DFT results

CuAgPb2S2F2 [No. 115] by PET-MAD-S 1.6 (machine-learned potential) -> enthalpy of formation -1.18 eV atom⁻¹
HfKS2F [No. 11] by HSE06 -> calculated band-gap energy 2.75 eV
In4ZnP4Te [No. 160] by SCAN (remark: doubtful: it includes the strain energy of another functional's geometry) -> enthalpy of formation -0.35 eV atom⁻¹
ordered LaAg3Al0.5Ga1.5 [No. 187], keeping the Sr2Ag6AlGa3 lattice by r2SCAN -> calculated band-gap energy 0.00 eV
CaSnO2 [Pmmn] by r2SCAN+rVV10 -> density ρ 4.353 g/cm3, mean NN distance 2.069 angstrom, unit-cell edge length a 3.453 angstrom, cell parameter along the b axis 5.846 angstrom, lattice parameter c 7.211 angstrom, mean Ca-site bond distance (CN = 6) 2.376 angstrom
3C-SiC [F-43m], Cd substituting for Si, 1 in 27 by PBEsol (remark: doubtful) -> substitutional energy 5.77 eV
ordered MgSiAs1.5P0.5 [No. 5], calculated at 600 K by r2SCAN -> median mean free path Λ of thermal energy carriers 98 nm, median group speed of heat-conducting phonon modes 3.1 km s⁻¹, median phonon lifetime (heat-carrying modes) 27 ps
CrO3 [No. 62], (100) face, NSP calculation by r2SCAN+rVV10 -> E_vac − E_VBM 9.08 eV
weberite-type TaLa3O7 by r2SCANh -> magnetization M 0.00 μB per atom
YbNa2GeO4 [No. 121], calculated at 600 K by r2SCAN -> median mean free path Λ of thermal energy carriers 14 nm, median group speed of heat-conducting phonon modes 2.2 km s⁻¹, median phonon lifetime (heat-carrying modes) 6.0 ps
NaP5 [No. 62] by r2SCAN -> B0 41 GPa
Sc2CoPt [P4/mmm] by r2SCAN -> electric field gradient (EFG) Vzz at scandium nuclei 0.91 ×10²¹ V/m², Sc quadrupolar asymmetry parameter ηQ 0.10, Sc quadrupolar coupling constant CQ (absolute value) 4.82 MHz, frequency of the uppermost Sc NQR line 1.03 MHz, electric field gradient (EFG) Vzz at cobalt nuclei -1.56 ×10²¹ V/m², Co quadrupolar asymmetry parameter ηQ 0.00